First-principles data

At the DFT-PBEsol level, TiTaMo2 (space group Pmmm) shows a cell volume (Z = 1) of 63.49 Å³.
At the DFT-PBEsol level, Nb5Ga2C3 (space group R-3m, #166) shows a cell volume (hexagonal axes) of 405.2 Å³ and a number of atoms in the cell of 30.
According to DFT-PBEsol, TbPdIn (space group P-62m, #189) has a conventional cell volume of 191.1 Å³ and a number of formula units Z of 3.
According to DFT-r2SCAN, Cr3Pb3STe5 (space group Cm, #8) has a volume of the conventional unit cell (24 atoms) of 671.5 Å³.
According to DFT-HSE06, Ir4Pt6Ni2CuAu3 (space group P1, #1) has a cell volume V (Z = 1) of 233.2 Å³.
According to SevenNet-l3i5 (machine-learned potential), TaWMo (space group Fmm2, #42) has a unit cell volume (12 atoms) of 200.8 Å³.
At the PET-OMat-S+D3(BJ) (machine-learned potential) level, ordered In0.4Al0.4Ga0.2As0.8Sb0.2 (space group Imm2, #44) shows a volume of the unit cell of 523.3 Å³ and a number of atoms in the cell of 20.
At the DFT-r2SCAN level, AsNbO4 (space group Cmmm, #65) shows a conventional cell volume of 143.7 Å³ and a number of atoms in the cell of 12.
At the DFT-PBEsol level, IrCo3 (space group Pm-3m, #221) shows a conventional cell volume (4 atoms) of 45.23 Å³.
According to DFT-PBEsol, Nb3Zr3VBi2 (space group P-62m, #189) has a conventional cell volume (Z = 1) of 182.8 Å³.
According to HISS, Sn2Ge9Si (space group P3m1, #156) has a unit cell volume of 288.7 Å³, a number of formula units Z of 1 and a volume per atom of 24.06 Å³.
At the MACE-MPA-0 (machine-learned potential) level, Cr2VTe4 (space group C2/m, #12) shows a volume of the unit cell of 340.4 Å³ and a number of formula units Z of 2.
At the r2SCAN+D3(BJ)-ATM level, Ba2CaAl2As4 (space group C2/m) shows a unit cell volume (18 atoms) of 480.1 Å³ and a volume per atom of 26.67 Å³.
According to DFT-HSE06, Au4Ag4Cd (space group I4/mmm, #139) has a unit cell volume of 321.2 Å³ and a number of formula units Z of 2.
According to PET-OMat-S (machine-learned potential), TaNb2N3 (space group P-6m2, #187) has a unit cell volume of 66.31 Å³ and a number of formula units Z of 1.
According to DFT-PBEsol, Hf4MoWSi4 (space group P4/m) has a unit cell volume of 162.9 Å³ and a number of formula units Z of 1.
At the SevenNet-l3i5+D3(BJ) (machine-learned potential) level, K2Na2PbO4 (space group C2/m) shows a unit cell volume (18 atoms) of 306.4 Å³ and a volume per atom of 17.02 Å³.
According to PET-OMat-S (machine-learned potential), Zr4NiPd3Sn4 (space group P-43m, #215) has a volume of the unit cell (12 atoms) of 253.9 Å³.
At the DFT-PBE level, PbHfH6 (space group R-3m, #166) shows a unit cell volume (hexagonal axes) of 220.1 Å³ and a number of formula units Z of 3.
According to r2SCAN+rVV10, alphaII-vanadium oxyphosphate has a volume of the conventional unit cell of 157.6 Å³ and a number of formula units Z of 2.
At the optB86b-vdW level, silicon dichloride (space group Pnma, #62) shows a unit cell volume (12 atoms) of 340.3 Å³ and a volume per atom of 28.36 Å³.
According to optB86b-vdW, YNiHgSn2 (space group I-4m2, #119) has a conventional cell volume of 224.0 Å³ and a number of formula units Z of 2.
At the DFT-r2SCAN level, Tb2AlGe3 (space group Pnma, #62) shows a unit cell volume of 507.1 Å³ and a number of formula units Z of 4.
At the DFT-PBEsol level, AuAgSn4 (space group P4/mmm, #123) shows a conventional cell volume of 149.2 Å³, a number of formula units Z of 1 and a volume per atom of 24.86 Å³.
According to r2SCAN+D4, CsCl2 (space group I4/mmm, #139) has a unit cell volume of 461.8 Å³, a number of atoms in the cell of 12 and a volume per atom of 38.48 Å³.
According to DFT-r2SCAN, rubidium metaborate (space group R-3c, #167) has a volume of the conventional unit cell (hexagonal axes, 72 atoms) of 1161 Å³.
According to DFT-PBEsol, Hf2ZrMo3N6 (space group P-62m, #189) has a volume of the conventional unit cell of 129.3 Å³ and a number of atoms in the cell of 12.
At the DFT-r2SCAN level, CsFe2Sb2 (space group Cmcm, #63) shows a volume of the unit cell (20 atoms) of 578.4 Å³.
According to r2SCAN+rVV10, MgHg4Se5 (space group I-4m2, #119) has a unit cell volume of 567.6 Å³ and a number of formula units Z of 2.
According to DFT-r2SCAN, Y7Ru6Sn23 (space group P-3m1, #164) has a volume of the conventional unit cell of 837.0 Å³ and a number of formula units Z of 1.
According to r2SCAN+rVV10, Cs3In2BiAs2 (space group Cmce) has a unit cell volume of 2461 Å³ and a number of atoms in the cell of 64.
According to HSEsol, chalcopyrite copper indium telluride has a cell volume V (Z = 4) of 470.9 Å³.